First-principles data

Task: estimate the r2SCAN+D3(BJ) result for ordered HgSe0.25S0.75 (Pm).
Answer: average distance from S to its 2 nearest neighbors 2.383 Å and average distance from Se to its 2 nearest neighbors 2.487 Å